Calculated properties

## monoclinic tungsten trioxide in P21/c, Y-for-W substitution (site 2 of 2), sublattice concentration 1/8
hybrid DFT (HSE06) results
remark: doubtful: the cell isn't fully relaxed
substitution energy: 3.83 eV

## MgC2 in P42/mnm, Ag substituting for Mg, 1 in 16
DFT (PBEsol) results
substitution energy: 3.51 eV

## TiAl3-type VPd3, Ti-for-vanadium substitution, sublattice concentration 1/8
r2SCAN+D3(BJ)-ATM results
remark: doubtful: it includes the strain energy of another functional's geometry
substitution energy: -1.52 eV

## SrCo2PAs in I4mm, Rh substituting for Co, 1 in 10
PET-OMat-S (machine-learned potential) results
substitution energy: -0.28 eV